Within DFT-LDA, Cu3Al3Se4S2 (space group Cm, No. 8) is found to have a conventional cell volume (24 atoms) of 478.6 Å³. Ta2Sn (space group P63/mmc, No. 194) was studied in DFT (PBEsol), where its unit-cell volume (Z = 2) equals 111.3 Å³.